{"formula": "AgCl6RbZr", "sg": "P-31c, no. 163", "xc": "r²SCAN+rVV10", "electron eff. mass (ab plane) [m_0]": 4.5, "m_e*[001] [m_0]": 21}
{"formula": "F5Fr2NbO", "sg": "I4mm, no. 107", "xc": "r2SCAN meta-GGA", "electron eff. mass (ab plane) [m_0]": 24}
{"formula": "ordered Cs0.5K0.5I", "sg": "R-3m, no. 166", "xc": "r²SCAN+rVV10", "electron eff. mass (ab plane) [m_0]": 0.36, "m_e*[001] [m_0]": 0.35}
{"formula": "As3Ba2Cd2", "sg": "C2/m, no. 12", "xc": "r²SCAN+rVV10", "electron effective mass along b [m_0]": 0.21, "m_e* at 12° from the ab-plane normal [m_0]": 0.22, "electron effective mass at 12° from the a axis [m_0]": 2.0}
{"formula": "AlGaO8P2", "sg": "C2, no. 5", "xc": "r2SCAN meta-GGA", "m_e* at 15° from the ab-plane normal [m_0]": 0.60, "effective mass of electrons in the plane perpendicular to that direction [m_0]": 0.57}
{"formula": "CsF6HgNi", "sg": "Imma, no. 74", "xc": "r²SCAN+U", "m_e*[001] [m_0]": 1.7, "electron effective mass m_e* along the a direction [m_0]": 3.2}
{"formula": "Ag2CaCl8In", "sg": "P2/m, no. 10", "xc": "r²SCAN+rVV10", "electron effective mass along b [m_0]": 2.0, "electron mass in a direction 20° away from the perpendicular to the b–c plane [m_0]": 39}
{"formula": "Ni(BrO4)2·6H2O", "sg": "P-3", "xc": "r²SCAN+rVV10", "electron eff. mass (ab plane) [m_0]": 0.85, "m_e*[001] [m_0]": 0.78}
{"formula": "CdSb-type SbZn", "xc": "r²SCAN+rVV10", "electron effective mass m_e* along the a direction [m_0]": 0.056, "electron effective mass along b [m_0]": 0.080, "m_e*[001] [m_0]": 0.089, "experimental value": "electron mass = 0.15 m_e (300 K)"}
{"formula": "C16H12FIO2S", "sg": "P-1, no. 2", "xc": "r²SCAN+rVV10", "electron effective mass at 21° from the a axis [m_0]": 5.3, "electron m* at 23° relative to [01−1] [m_0]": 16, "electron m* at 9° relative to [1−1−1] [m_0]": 20}
{"formula": "SrMgMn(PO4)2", "sg": "P-1", "xc": "r²SCAN+U", "electron effective mass at 7° from the a axis [m_0]": 0.48, "m_e* at 15° from the ab-plane normal [m_0]": 0.50, "electron effective mass m_e* (21° off the b-axis) [m_0]": 0.52}
{"formula": "AuClCsI2", "sg": "I4/mmm, no. 139", "xc": "r²SCAN+rVV10", "electron eff. mass (ab plane) [m_0]": 0.12}